Calculated properties

When the (101̄0) face of As₂Ca₃ in P3̄m1, trigonal (terminated by half a plane of Ca over CaAs, from the bulk band edges) is calculated with HSE06 hybrid DFT, the surface electron affinity is 1.57 eV. When LaYO2(O2) in P21/m is calculated with r2SCAN meta-GGA, the bulk elastic modulus is 106 GPa. We ran r2SCAN meta-GGA on Pt₄Si₂Sr₃ in C2/m, monoclinic and found that its electric field gradient V_zz at Si is 3.22 ×10²¹ V/m² and its silicon electric field gradient (EFG) asymmetry parameter is 0.29. We ran r2SCAN meta-GGA on Ca₂MgMoN₄ in Pmn2₁, orthorhombic and found that its calculated min. direct gap is 2.86 eV.